DFT results

Task: estimate the DFT (r2SCAN) result for hexagonal La₆InSn₂ (P6̄2m).
Answer: La–In nearest-neighbor distance 3.27 Å and La–Sn nearest-neighbor distance 3.30 Å

Task: estimate the r2SCAN+rVV10 result for YAuTe2 (Ima2).
Answer: Au–Te nearest-neighbor distance 2.71 Å and Y–Te nearest-neighbor distance 3.03 Å

Task: estimate the DFT (r2SCAN) result for CuCrTiS4 (Imma).
Answer: Cu–S nearest-neighbor distance 2.26 Å, Cr–S nearest-neighbor distance 2.41 Å and Ti–S nearest-neighbor distance 2.43 Å

Task: estimate the DFT (r2SCAN) result for Ti2Ni9Pd (P4/mmm).
Answer: Ti–Ni nearest-neighbor distance 2.49 Å, Ni–Ni nearest-neighbor distance 2.51 Å and Ni–Pd nearest-neighbor distance 2.53 Å

Task: estimate the DFT (r2SCAN) result for tetragonal Sr₄YMg₅ (P4/mmm).
Answer: Y–Mg nearest-neighbor distance 3.34 Å and Sr–Mg nearest-neighbor distance 3.61 Å

Task: estimate the DFT (r2SCAN) result for tetragonal Co₈In (I4/mmm).
Answer: Co–Co nearest-neighbor distance 2.36 Å and Co–In nearest-neighbor distance 2.65 Å

Task: estimate the r2SCAN+rVV10 result for K4InI5 (I4/mmm).
Answer: In–I nearest-neighbor distance 3.48 Å and K–I nearest-neighbor distance 3.48 Å

Q: What does DFT (r2SCAN) give for Y2Ir3AlSi4 (P-4m2)?
A: The Ir–Si nearest-neighbor distance is 2.36 Å, the Al–Si nearest-neighbor distance is 2.51 Å and the Y–Si nearest-neighbor distance is 3.08 Å.

Q: What does DFT (r2SCAN) give for monoclinic ScFe₄B₄ (P2₁/m)?
A: The B–B nearest-neighbor distance is 1.70 Å, the Fe–B nearest-neighbor distance is 1.94 Å and the Sc–B nearest-neighbor distance is 2.57 Å.

Task: estimate the r2SCAN+rVV10 result for triclinic NpSe₄Cl₆ (P1̄).
Answer: Se–Se nearest-neighbor distance 2.31 Å and Np–Cl nearest-neighbor distance 2.55 Å

Task: estimate the r2SCAN+rVV10 result for monoclinic Tl₂PbIn₂Cl₆ (C2/m).
Answer: Pb–Cl nearest-neighbor distance 2.89 Å, In–Cl nearest-neighbor distance 3.00 Å and Tl–Cl nearest-neighbor distance 3.07 Å

Task: estimate the DFT (r2SCAN) result for tetragonal Zr₂SnSb₃ (P4̄m2).
Answer: Sn–Sb nearest-neighbor distance 2.88 Å and Zr–Sb nearest-neighbor distance 3.06 Å

Task: estimate the DFT (r2SCAN) result for monoclinic Y₆Si₂C (P2₁/c).
Answer: Y–C nearest-neighbor distance 2.45 Å and Y–Si nearest-neighbor distance 2.90 Å

Q: What does r2SCAN+rVV10 give for monoclinic PtP₂Br₈ (C2/m)?
A: The P–Br nearest-neighbor distance is 2.19 Å, the Pt–P nearest-neighbor distance is 2.28 Å and the Pt–Br nearest-neighbor distance is 2.44 Å.

Task: estimate the r2SCAN+rVV10 result for triclinic CoTe₂I (P1̄).
Answer: Co–Te nearest-neighbor distance 2.50 Å and Co–I nearest-neighbor distance 2.59 Å

Task: estimate the DFT (r2SCAN) result for SrMnGa3 (I-4m2).
Answer: Ga–Ga nearest-neighbor distance 2.58 Å, Mn–Ga nearest-neighbor distance 2.62 Å and Sr–Ga nearest-neighbor distance 3.31 Å